Calculated properties

intermetallic La6PtAg5 (Cmmm) was studied in r2SCAN, where its DOS(EF) (with SOC) equals 0.77 per eV per atom.

Within r2SCAN+rVV10, Tl3Mn2NpSe6 (thallium manganese neptunium selenide) (C2/m) is found to have a DOS(EF) (with SOC) of 0.31 per eV per atom.

Within r2SCAN, Ba2Pd4BiAs3 (P-4m2) is found to have a DOS(EF) (with SOC) of 0.53 per eV per atom.

Within r2SCAN, Ca2IrGe2 (calcium iridium germanide) (C2/m) is found to have a DOS(EF) (with SOC) of 0.35 per eV per atom.

Within r2SCAN, CaPd4InSn2 (R-3m) is found to have a DOS(EF) (with SOC) of 0.33 per eV per atom.

hafnium triiodide (HfI3) (P63/mcm) was studied in r2SCAN+rVV10, where its DOS(EF) (with SOC) equals 0.36 per eV per atom.

Within r2SCAN, LaPt2P2 (P4/nmm) is found to have a DOS(EF) (with SOC) of 0.28 per eV per atom and a cohesive energy Ec including the spin-orbit interaction of 5.30 eV per atom.

Ca2Ni5Sb3 (calcium nickel antimonide) (Cmc21) was studied in r2SCAN, where its DOS(EF) (with SOC) equals 0.52 per eV per atom.

intermetallic ScMgIrCu (F-43m) was studied in r2SCAN, where its DOS(EF) (with SOC) equals 0.45 per eV per atom and its cohesive energy Ec including the spin-orbit interaction equals 4.51 eV per atom.

intermetallic Zr2RuAu (P4/mmm) was studied in r2SCAN, where its DOS(EF) (with SOC) equals 0.73 per eV per atom.

Tl2CrNpSe4 (thallium chromium neptunium selenide) (P2/m) was studied in r2SCAN+rVV10, where its DOS(EF) (with SOC) equals 0.39 per eV per atom.

Within r2SCAN, intermetallic Ti2NbPt (Ama2) is found to have a DOS(EF) (with SOC) of 0.74 per eV per atom and a cohesive energy Ec including the spin-orbit interaction of 5.86 eV per atom.